Calculated properties

With MACE-MPA-0 (machine-learned potential), we obtain for GaAlN₂ (P3m1) a cell volume V of 134.3 Å³, a number of formula units Z of 3 and a volume per atom of 11.19 Å³. With r2SCAN+rVV10, we obtain for C₁₈H₃₈N₄O₇ (C2) a cell volume V (134 atoms) of 1089 Å³ and a volume per atom of 8.130 Å³. With CHGNet 0.3.0+D3(BJ) (machine-learned potential), we obtain for Rb₄HClBr₂ (P2/m) a cell volume V (8 atoms) of 294.8 Å³. Calculations on RhPtZn₂ (P4/mmm) with DFT (r2SCAN) yield a cell volume V of 54.60 Å³, a number of formula units Z of 1 and a volume per atom of 13.65 Å³. Calculations on AlRh₂NiC (P4/mmm) with DFT (r2SCAN) yield a cell volume V of 60.28 Å³ and a number of atoms in the cell of 5. With DFT (r2SCAN), we obtain for BaSr₄Ir (C2/m) a cell volume V (Z = 4) of 1155 Å³. With r2SCAN+rVV10, we obtain for FeSeS (Pbca) a cell volume V (24 atoms) of 350.6 Å³. With r2SCAN+D3(BJ), we obtain for C4H12F2CuN20 (P4nc) a cell volume V (78 atoms) of 696.8 Å³. With r2SCAN+rVV10, we obtain for AgMgGaSe₃ (Cm) a cell volume V (Z = 2) of 300.8 Å³ and a volume per atom of 25.07 Å³. With EAM (force field), we obtain for Fe₄Pd₃ (I4/mmm) a cell volume V (Z = 2) of 182.9 Å³. With optB88-vdW, we obtain for ZnTe (P6₄22) a cell volume V (6 atoms) of 163.6 Å³. Calculations on CoSn (P6₃/mmc) with CHGNet 0.3.0 (machine-learned potential) yield a cell volume V (4 atoms) of 67.73 Å³. With r2SCAN+rVV10, we obtain for LaPdSi₃ (Cmmm) a cell volume V (Z = 4) of 384.6 Å³ and a volume per atom of 19.23 Å³. Calculations on RuBe₂ (P4/nmm) with DFT (r2SCAN) yield a cell volume V of 57.72 Å³ and a number of formula units Z of 2. With MACE-MPA-0 (machine-learned potential), we obtain for Ca₃MoO₆ (C2/m) a cell volume V (20 atoms) of 269.9 Å³. With DFT (PBE), we obtain for Zn3CdO4 (P-43m) a cell volume V of 107.0 Å³, a number of atoms in the cell of 8 and a volume per atom of 13.37 Å³. With DFT (r2SCAN), we obtain for SrCa5P3At3 (Cm) a cell volume V of 763.1 Å³, a number of atoms in the cell of 24 and a volume per atom of 31.80 Å³. With DFT (PBE), we obtain for PrNi₂Pb₂ (P4/nmm) a cell volume V (Z = 2) of 218.0 Å³. Calculations on TiRuAl₂ (F4̄3m) with SCAN yield a cell volume V (16 atoms) of 228.2 Å³. With DFT (PBEsol), we obtain for TaMoCo₅Pt (P1) a cell volume V of 289.0 Å³ and a number of formula units Z of 3. With DFT (r2SCAN), we obtain for Sc₄RhZn₃ (P4/mmm) a cell volume V of 143.8 Å³, a number of formula units Z of 1 and a volume per atom of 17.97 Å³. With DFT (PBEsol), we obtain for Ni₂CuIn (Pmmm) a cell volume V of 51.23 Å³ and a number of atoms in the cell of 4. With DFT (r2SCAN), we obtain for Cd₂Rh₂O₇ (Fd3̄m) a cell volume V (88 atoms) of 1023 Å³. Calculations on beta-tin Ge with DFT (LDA) yield a cell volume V (4 atoms) of 71.79 Å³ and a volume per atom of 17.95 Å³.